Simulation summary

Crystal, Symmetry, Case, Method, Remark, Result
Al2Cu2RhNiHf2, "P-4m2, tetragonal", -, r2SCAN meta-GGA, -, real part ε_1 of the complex permittivity for 633 nm light -0.26; imaginary part of the dielectric constant at a wavelength of 633 nm 12
Sn2Ca5P6, "Pbam, orthorhombic", -, HSE06 hybrid DFT, -, computed min. direct gap 1.28 eV; computed band-gap energy (incl. SOC) 1.19 eV; computed minimum direct band gap with spin-orbit coupling 1.27 eV
Rh4Mg3Si, "I4/mmm, tetragonal", -, r2SCAN meta-GGA, -, volume-normalised absorption cross-section of a small spherical particle in water over 400–700 nm 20 μm²/μm³; volume-normalised absorption cross-section of a small spherical particle in water over 700–1350 nm 7.1 μm²/μm³
BaCo4Sn12, Im-3, -, r2SCAN meta-GGA, -, net magnetic moment μ 0.00 μB/atom
AlAuCaSi2, "I-4m2, tetragonal", -, HSE12s, -, DOS near E_F (about ±0.2 eV) 0.183 states/eV per atom
VTiO4, "I4_1md, tetragonal", -, HSE06 hybrid DFT, -, computed min. direct gap 2.23 eV
FeInAs2O8, "I-4m2, tetragonal", -, r²SCAN+U, -, electron effective mass m* 15.00 m₀
SnIrTiLi, "F-43m, cubic", -, DFT-LDA, -, K_0 174 GPa
Cu2NiBa, "R-3m, rhombohedral", -, r2SCAN meta-GGA, -, formation enthalpy 0.01 eV atom⁻¹
6H-NiTlF3, -, -, r²SCAN+U, -, linear pressure coefficient of E_g -5.1 meV/GPa; computed dE_g/d ln V 0.38 eV; computed a_V (lowest direct gap) 0.42 eV; d(log moment)/d(log volume) 0.04; bulk modulus B 74.5 GPa
NaUO5C, "Pmn2_1, orthorhombic", -, r²SCAN+U, -, net magnetic moment μ 0.00 μB/atom
Mg3Te2Se, "Cc, monoclinic", -, derived from diffusion Monte Carlo on cohesion (with LDA's fixed nodes) and from the RPA on formation and cohesion (on r²SCAN's orbitals), -, cohesive-energy deficit in the random-phase approximation (RPA) 0.20 eV atom⁻¹
Sc2C(0001) on LiF(100), -, -, r²SCAN+rVV10, this method failed a lab check: work of separation, W_sep 0.141 J/m2
ottemannite Sn2S3, Pnma, at 300 K, r²SCAN+rVV10, -, median phonon MFP for thermal transport 14 nm; median group velocity v_g of the heat carriers 1.8 km s⁻¹; median phonon scattering time for heat-carrying modes 8.8 ps
CeCr2VO6, R3, -, r²SCAN+U, -, electron effective mass m* 13.00 m₀
Ti3NiZn2, P4mm, -, r²SCAN+rVV10, -, net magnetic moment μ 0.00 μB/atom